Calculated properties

crystal, symmetry, method, remark, result
ZnCd₂Te₂Se, "Cmc2₁, orthorhombic", r2SCAN, -, unit cell volume 733.2 Å³; number of formula units Z 4
PtCo₃Sc₂, "R3̄m, rhombohedral", SevenNet-l3i5 (machine-learned potential), -, "unit cell volume (hexagonal axes, Z = 3) 265.8 Å³; volume per atom 14.77 Å³"
ordered Rb₀.₅Li₀.₅Br, "Immm, orthorhombic", PBEsol+D3, -, unit cell volume 487.0 Å³; number of atoms in the cell 16; volume per atom 30.44 Å³
ZnHgSeS, "Cc, monoclinic", r2SCAN, -, unit cell volume 385.8 Å³; number of formula units Z 4
Nowotny–Juza ZnLiP, -, B3LYP, -, unit cell volume 195.6 Å³; number of atoms in the cell 12
TiHf₂O₆, "Pbcn, orthorhombic", r2SCAN, -, unit cell volume (Z = 4) 411.8 Å³
Ti₃WCN, "Amm2, orthorhombic", PBEsol, -, unit cell volume (Z = 2) 147.4 Å³; volume per atom 12.28 Å³
TcCoSr₂O₆, "I4/m, tetragonal", PBEsol, not the ground state, unit cell volume 234.8 Å³; number of atoms in the cell 20; volume per atom 11.74 Å³
C₁₆H₁₀O₄, "P1̄, triclinic", r²SCAN+rVV10, -, unit cell volume (60 atoms) 534.6 Å³; volume per atom 8.910 Å³
B2 RuZr, "Pm3̄m, cubic", revPBE, -, unit cell volume (2 atoms) 35.50 Å³
BaTlAsO₄, "Pnma, orthorhombic", r2SCAN, -, unit cell volume (Z = 4) 485.8 Å³; volume per atom 17.35 Å³
Sc₃BiTe₂, "Immm, orthorhombic", r²SCAN+D4, -, unit cell volume 308.6 Å³; number of formula units Z 2
Ga₂Si₂O₇, "C2/c, monoclinic", r2SCAN, -, unit cell volume (Z = 4) 485.3 Å³; volume per atom 11.03 Å³
IrFeMoGe, "F4̄3m, cubic", r2SCAN, not the ground state, unit cell volume (Z = 4) 222.1 Å³; volume per atom 13.88 Å³
BiZnCu₆, "Pmm2, orthorhombic", SevenNet-l3i5 (machine-learned potential), -, unit cell volume 116.2 Å³; number of atoms in the cell 8; volume per atom 14.52 Å³
Au₂Cr, "I4/mmm, tetragonal", PET-OMat-S (machine-learned potential), -, unit cell volume 102.6 Å³; number of formula units Z 2